Simulation summary

Q: What does r2SCAN meta-GGA give for CuZn2Ga8 [C2/m]?
A: The field gradient Vzz (Cu) is -0.80 ×10²¹ V/m², the field gradient's asymmetry (Cu) is 0.27, the quadrupole coupling size (Cu) is 4.24 MHz, the highest NQR line (Cu) is 2.14 MHz, the field gradient Vzz (Zn) is 4.41 ×10²¹ V/m² and the field gradient's asymmetry (Zn) is 0.39.

Task: estimate the r2SCAN meta-GGA result for Y2RhGa2 [C2/m].
Answer: unscreened plasma energy of free electrons 2.75 eV, least unscreened plasma energy over polarisations 1.71 eV, lowest plasmon 13.88 eV, plasmonic quality −ε1/ε2 at 633 nm 0.12, sunlight absorbed by an opaque piece 45 % and daylight through a 10 nm film 31 %

Task: estimate the r2SCAN meta-GGA result for the neutral La vacancy in LaCu4P3 [P4/nmm] (under lanthanum-rich conditions).
Answer: formation energy 3.68 eV

Q: What does PBEsol with spin–orbit coupling give for BaPtIn2 [Cmcm]?
A: The resistivity at 300 K (a) is 30 μΩ cm, the resistivity at 300 K (b) is 32 μΩ cm and the resistivity at 300 K (c) is 28 μΩ cm.